GaAl3PSb2As (Pm)
functional: PBEsol+D3
hole mass (harmonic mean over directions): 0.217 m_e